Formula; Symmetry; Theory; Result
Rb3Na2CuP2; P6_3/mmc; r2SCAN+rVV10 shifted to the HSE06 gap; "RI (long-wavelength limit) 2.42; high-frequency dielectric constant ε_∞ 5.87; refractive index at 589 nm 3.07; birefringence in the long-wavelength limit 0.303; birefringence at a wavelength of 589 nm 0.669; E_onset (direct absorption, α = 1/μm) 1.65 eV"
C5H8N2O4S; P2_1/c; r2SCAN+rVV10 shifted to the HSE06 gap; "RI (long-wavelength limit) 1.71; high-frequency dielectric constant ε_∞ 2.92; refractive index at 589 nm 1.75; birefringence in the long-wavelength limit 0.355; birefringence at a wavelength of 589 nm 0.408; V_d 25"